Computed values

Ag2GaAlSe4 (I-4) by r2SCAN+rVV10 → unit cell volume 389.9 Å³, number of atoms in the cell 16
C15 HfNi2 (Fd-3m) by SevenNet-0 (machine-learned potential) → unit cell volume 330.3 Å³, number of atoms in the cell 24
Ni2Ga3Sb2 (R-3m) by PBE → unit cell volume (hexagonal axes) 430.7 Å³, number of formula units Z 3, volume per atom 20.51 Å³
rhombohedral vanadium trioxide by MACE-MPA-0 (machine-learned potential) (remark: doubtful: it relaxed to a cell whose proportions differ from the given one's by over 8%) → unit cell volume (hexagonal axes) 319.6 Å³, number of atoms in the cell 30
WMo (Cmmm) by PBE → unit cell volume 191.9 Å³, number of formula units Z 6
Li2S (lithium sulphide) (P6_3/mmc) by PET-OMat-S (machine-learned potential) → unit cell volume (Z = 2) 94.21 Å³, volume per atom 15.70 Å³
GaBP2 (P-4m2) by r²SCAN → unit cell volume (4 atoms) 63.37 Å³
GaCu2Zn (P4/mmm) by optB86b-vdW → unit cell volume (Z = 1) 52.28 Å³, volume per atom 13.07 Å³
TiSe2 (titanium(IV) selenide) (R-3m) by vdW-DF2 → unit cell volume (hexagonal axes) 228.1 Å³, number of formula units Z 3
wolframite-type zinc tungsten oxide by vdW-DF2 → unit cell volume 143.4 Å³, number of formula units Z 2
tetragonal FeTe (P4/nmm) by r2SCAN+D4 → unit cell volume (4 atoms) 102.2 Å³, volume per atom 25.55 Å³
C8H6N2O2S4 (P-1) by BEEF-vdW → unit cell volume (Z = 1) 307.1 Å³
KCdP (P4/nmm) by r²SCAN → unit cell volume 154.8 Å³, number of formula units Z 2
LaCo2Ga (Pmma) by PBEsol → unit cell volume 135.3 Å³, number of formula units Z 2
In2AsSb (P-4m2) by PBEsol → unit cell volume 125.2 Å³, number of formula units Z 1
Na3SF (Im-3) by r²SCAN → unit cell volume (40 atoms) 673.6 Å³
NiSnS3 (R3m) by rev-vdW-DF2 → unit cell volume (hexagonal axes) 277.2 Å³, number of formula units Z 3
PtSeS (P3m1) by r2SCAN+rVV10 → unit cell volume (Z = 1) 59.43 Å³
SrAgO2 (P4/mmm) by HISS → unit cell volume (4 atoms) 58.56 Å³
KMgB4 (P6/mmm) by r²SCAN → unit cell volume 69.96 Å³, number of atoms in the cell 6
HfIrGa (F-43m) by r²SCAN → unit cell volume 231.0 Å³, number of formula units Z 4
Ba3TiO5 (I4/mcm) by rigid-ion Morse (force field) → unit cell volume (Z = 4) 648.1 Å³
Sr2BeN2 (C2/m) by r²SCAN → unit cell volume (20 atoms) 339.8 Å³, volume per atom 16.99 Å³
CuCd2ZnO4 (P3m1) by PET-OMat-S (machine-learned potential) → unit cell volume 115.4 Å³, number of atoms in the cell 8